Computed values

When AcRu2Si2 [I4/mmm] is calculated with DFT-r2SCAN, the nearest neighbours (Ru–Si) is 2.38 Å and the nearest neighbours (Ac–Ru) is 3.37 Å. When Y$_3$Zn$_2$ [P4/mbm] is calculated with DFT-r2SCAN, the nearest neighbours (Y–Zn) is 3.02 Å and the nearest neighbours (Zn–Zn) is 3.02 Å. We ran DFT-r2SCAN on orthorhombic potassium metaniobate and found that its nearest neighbours (Nb–O) is 1.87 Å and its nearest neighbours (K–O) is 2.74 Å. When BaThN2 [P63/mmc] is calculated with DFT-r2SCAN, the nearest neighbours (Th–N) is 2.51 Å and the nearest neighbours (Ba–N) is 2.92 Å.